Simulation summary

Crystal & Symmetry & Theory & Strongest IR peak position [cm-1] & IR intensity of the most intense mode [km/mol] & IR intensity summed over all modes [km/mol] & Highest LO frequency of the IR-active modes [cm-1] \\
\hline
TcCl3 & C2/m & PBEsol+U & 291 & 174 & 407 & 351 \\
high-temperature BaSiO$_3$ & - & DFT (r2SCAN) & 991 & 676 & 3131 & 1080 \\
triclinic SrInBF$_6$ & P1, no. 1 & r²SCAN+rVV10 and r²SCAN & 1114 & 723 & 3222 & 1162 \\
SnSbF5 & Cc & DFT (r2SCAN) & 83 & 378 & 3157 & 615 \\
triclinic SrGeO$_3$ & P$\bar{1}$, no. 2 & DFT (r2SCAN) & 757 & 349 & 2515 & 856 \\
monoclinic ZnSe$_2$O$_5$ & C2/c, no. 15 & DFT (r2SCAN) & 528 & 1548 & 4855 & 910 \\
BeGeAsP & Cc & DFT (r2SCAN) & 589 & 190 & 789 & 600 \\
tetragonal YbOBr & P4/nmm, no. 129 & PBEsol+U & 387 & 1128 & 1471 & 573 \\